triclinic Ta<sub>2</sub>V<sub>2</sub>C<sub>3</sub> (tantalum vanadium carbide) [P-1, no. 2], hafnium substitutional on tantalum, 1 of 10 replaced
functional: r2SCAN
density of states N(E) averaged over approximately E<sub>F</sub> ± 0.4 eV: 0.477 states/eV per atom

trigonal RhGe<sub>4</sub> (rhodium germanide) [P3<sub>1</sub>21, no. 152]
functional: HSE06
remark: doubtful: the average over energy may be far from the value at the Fermi level itself, and can even change the other way
density of states N(E) averaged over approximately E<sub>F</sub> ± 0.4 eV: 0.190 states/eV per atom

trigonal TiSn<sub>2</sub>NbSe<sub>8</sub> (titanium tin niobium selenide) [P3m1, no. 156], -1% (0001) biaxial strain
functional: HSE06+D3(BJ)
density of states N(E) averaged over approximately E<sub>F</sub> ± 0.4 eV: 0.190 states/eV per atom
elastic strain energy: 2.269 meV per atom
avg. in-plane stress (+ = tension): -1.671 GPa

BaSrCaMg [Pm], 2 + 2 superlattice
functional: OFR2
density of states N(E) averaged over approximately E<sub>F</sub> ± 0.4 eV: 1.162 states/eV per atom

tetragonal Nb<sub>2</sub>TaVGe<sub>4</sub>Sb<sub>4</sub> [I4mm, no. 107]
functional: MGGAC
density of states N(E) averaged over approximately E<sub>F</sub> ± 0.4 eV: 0.252 states/eV per atom

orthorhombic Y<sub>4</sub>C<sub>5</sub> (yttrium carbide) [Pbam, no. 55], phosphorus substitutional on carbon (site 1 of 3), 1 of 20 replaced
functional: PBEsol
remark: doubtful: the cells may differ in a second way, such as a distortion that only some of them made, so their differences needn't come from the stated change
density of states N(E) averaged over approximately E<sub>F</sub> ± 0.4 eV: 0.342 states/eV per atom

monoclinic intermetallic FeCoNi<sub>3</sub> [Cm, no. 8]
functional: HSE06
density of states N(E) averaged over approximately E<sub>F</sub> ± 0.4 eV: 0.332 states/eV per atom
spin polarisation near the Fermi level: -37.16 %
highest spin magnetic moment among all atomic sites: 3.414 Bohr magnetons
mixing energy relative to Fe<sub>2</sub>Ni<sub>3</sub> and Co<sub>2</sub>Ni<sub>3</sub> in the C2/m structure: -29.52 meV per atom

hexagonal intermetallic AuCu<sub>3</sub> [P6<sub>3</sub>/mmc, no. 194], silver substitutional on copper, 1 of 18 replaced
functional: r2SCAN+SOC
density of states N(E) averaged over approximately E<sub>F</sub> ± 0.4 eV: 0.309 states/eV per atom

tetragonal Ni<sub>12</sub>AlP<sub>3</sub> (nickel aluminum phosphide) [P4/mmm, no. 123]
functional: HISS
density of states N(E) averaged over approximately E<sub>F</sub> ± 0.4 eV: 0.350 states/eV per atom

trigonal Pt<sub>5</sub>S<sub>2</sub>Se<sub>3</sub>Te<sub>5</sub> [P3m1, no. 156], neutral vacant tellurium site (site 1 of 5), calculated in a cell of 60 atoms
functional: HSE06+D3(BJ)
density of states N(E) averaged over approximately E<sub>F</sub> ± 0.4 eV: 0.207 states/eV per atom

Mo3GaC2 [P63/mmc]
functional: SOGGA
density of states N(E) averaged over approximately E<sub>F</sub> ± 0.4 eV: 0.648 states/eV per atom

tetragonal intermetallic Pt<sub>2</sub>AgGa [P4/mmm, no. 123], aluminum substitutional on gallium, 1 of 8 replaced
functional: SOGGA
density of states N(E) averaged over approximately E<sub>F</sub> ± 0.4 eV: 0.261 states/eV per atom

NbWTe₄ [P3̄m1], Bi_W, 1 out of 6
functional: r2SCAN+rVV10
density of states N(E) averaged over approximately E<sub>F</sub> ± 0.4 eV: 0.554 states/eV per atom

tetragonal intermetallic Sr<sub>2</sub>MgGa<sub>7</sub> [P-4m2, no. 115], neutral vacant gallium site (site 4 of 5), calculated in a cell of 30 atoms
functional: HSE06
density of states N(E) averaged over approximately E<sub>F</sub> ± 0.4 eV: 0.274 states/eV per atom

orthorhombic intermetallic Sr<sub>2</sub>Ag<sub>3</sub>Zn<sub>4</sub>Sn [C222, no. 21], nickel substitutional on zinc (site 1 of 3), 1 of 12 replaced
functional: r2SCAN
density of states N(E) averaged over approximately E<sub>F</sub> ± 0.4 eV: 0.435 states/eV per atom

tetragonal CuS (copper sulfide) [P4<sub>2</sub>/mmc, no. 131]
functional: HSE06
density of states N(E) averaged over approximately E<sub>F</sub> ± 0.4 eV: 0.333 states/eV per atom
highest Γ-point phonon frequency of the simulation cell: 312.5 cm⁻¹

tetragonal intermetallic HfCo<sub>4</sub>Al<sub>3</sub> [P4/mmm, no. 123]
functional: r2SCAN+rVV10
density of states N(E) averaged over approximately E<sub>F</sub> ± 0.4 eV: 0.402 states/eV per atom
spin polarisation near the Fermi level: 45.86 %
highest spin magnetic moment among all atomic sites: 0.553 Bohr magnetons

cubic intermetallic W<sub>3</sub>Mo [Fm-3m, no. 225], neutral molybdenum antisite on the tungsten site (next to 4 Mo and 4 W), calculated in a cell of 32 atoms
functional: r2SCAN+SOC
remark: doubtful
density of states N(E) averaged over approximately E<sub>F</sub> ± 0.4 eV: 0.506 states/eV per atom

monoclinic In<sub>5</sub>Ga<sub>3</sub>P<sub>8</sub> (indium gallium phosphide) [C2/m, no. 12]
functional: r2SCAN+SOC
density of states N(E) averaged over approximately E<sub>F</sub> ± 0.4 eV: 0.429 states/eV per atom

monoclinic Pt<sub>3</sub>S<sub>2</sub>Se<sub>2</sub>Te<sub>2</sub> [C2/m, no. 12], neutral selenium antisite on the tellurium site, calculated in a cell of 27 atoms
functional: TM
density of states N(E) averaged over approximately E<sub>F</sub> ± 0.4 eV: 0.240 states/eV per atom

Y4AlSe2 [P21/m]
functional: PBEsol
remark: doubtful: it relaxed to a cell whose proportions differ from the given one's by over 8%
density of states N(E) averaged over approximately E<sub>F</sub> ± 0.4 eV: 0.682 states/eV per atom

monoclinic V<sub>5</sub>S<sub>8</sub> (vanadium sulfide) [C2/m, no. 12], nickel substitutional on vanadium (site 1 of 3), 1 of 10 replaced
functional: PBEsol
density of states N(E) averaged over approximately E<sub>F</sub> ± 0.4 eV: 0.726 states/eV per atom
spin polarisation near the Fermi level: 11.39 %
total spin magnetic moment of the cell: 3.962 Bohr magnetons
highest spin magnetic moment among all atomic sites: 1.276 Bohr magnetons

V2Pt9Zn [P4/mmm]
functional: N12
density of states N(E) averaged over approximately E<sub>F</sub> ± 0.4 eV: 0.927 states/eV per atom
spin polarisation near the Fermi level: 36.52 %
highest spin magnetic moment among all atomic sites: 0.821 Bohr magnetons

monoclinic intermetallic HfZr<sub>4</sub>TiSn<sub>2</sub> [C2/m, no. 12]
functional: PBEsol
density of states N(E) averaged over approximately E<sub>F</sub> ± 0.4 eV: 1.229 states/eV per atom
Voigt–Reuss–Hill shear modulus: 33.70 GPa
Young's modulus E in the Hill approximation: 91.87 GPa
highest Γ-point phonon frequency of the simulation cell: 210.3 cm⁻¹
mixing energy relative to Zr<sub>5</sub>TiSn<sub>2</sub> and Hf<sub>5</sub>TiSn<sub>2</sub> in the I4/mmm structure: 2.165 meV per atom
Poisson's ratio (Voigt–Reuss–Hill average): 0.363